Computed values

With r2SCAN+rVV10, we obtain for a-Zr16.9Ti14.2La2.7O66.2 (remark: a learned potential made the glass) an ion-clamped dielectric constant of 5.01 and a relative permittivity εr (static) of 28.4.